Simulation summary

Q: What does r2SCAN give for TiIrGe [P6̄m2, no. 187]?
A: The volume is 15.0 Å3/atom.

Q: What does r2SCAN give for AgTaWO₆ [R3, no. 146]?
A: The silver electric field gradient (Vzz) is 3.74 ×10²¹ V/m², the silver electric field gradient (EFG) asymmetry parameter is 0.00, the tantalum electric field gradient (Vzz) is 4.33 ×10²¹ V/m², the tantalum electric field gradient (EFG) asymmetry parameter is 0.00, the magnitude of the Ta quadrupole coupling constant is 332 MHz and the highest Ta NQR frequency is 71.1 MHz.

Q: What does HSE06 + spin-orbit coupling give for the Ga0.8125Al0.1875N/Ga0.6875Al0.3125N heterojunction, (0001) orientation, at the in-plane lattice constant of Ga0.8125Al0.1875N (remark: this method failed a lab check: barrier for holes)?
A: The barrier height for holes going from Ga0.8125Al0.1875N to Ga0.6875Al0.3125N is 0.120 eV.

Task: estimate the r²SCAN+rVV10 result for Sr₂Pb₆La₄V₅S₂₂ [P1̄, no. 2].
Answer: area-normalized exfoliation energy 33.8 meV/Å^2 and non-dispersion part of the exfoliation energy 16.2 meV/Å^2